DFT results

Calculations on ThIr2BeB in I4mm (element: Ir) with PBEsol, harmonic yield a PBEsol first phonon gap edge ratio (upper/lower, 1 if gapless) of 1.76, a PBEsol zero-point energy of 49.1 meV per atom, a PBEsol vibrational entropy S_vib at 298 K of 137.5 J/(mol K), a PBEsol iridium phonon band center of 141 cm⁻¹, a PBEsol average force constant of iridium of 267 N/m and a PBEsol rms displacement of Ir along one axis at 0 K of 0.0267 Å.

With PET-OMAD-S (machine-learned potential), we obtain for rock-salt LiBr in Fm-3m (at 10 GPa) a coefficient of linear expansion at 300 K averaged over the three principal axes of 14.16 ×10⁻⁶ K⁻¹, a macroscopic Grüneisen parameter at 300 K of 1.401, a heat capacity at 300 K under constant pressure of 45.38 J/(mol K) and a S(298.15 K) of 58.42 J/(mol K). Experimentally, LiBr (Fm-3m) at ambient pressure has a linear thermal expansion coefficient of 49.8 10⁻⁶/K (293 K), a Grüneisen parameter of 1.7 (298 K, thermal expansion), a heat capacity of 48.94 J/(mol K) (298.15 K) and a standard entropy of 74.3 J/(mol K) (298 K).

With a learned potential, quasi-harmonic to first order, at constant pressure, on a structure that the potential relaxed and DFT didn't, we obtain for Co2Si-type SnPd2 a heat capacity at constant pressure at 300 K by a learned potential of 74.1 J/(mol K).

With PET-OMAD-S (machine-learned potential), we obtain for hcp osmium (Os) a S(298.15 K) of 31.20 J/(mol K). Experiment gives Os (P63/mmc) a standard entropy of 32.6 J/(mol K) (hcp, 298 K).